First-principles data

Hf6Zn5Ga [Immm] by DFT (r2SCAN) => interband contribution to ε_2 at 3 eV 16, interband contribution to ε_2 at 5 eV 6.5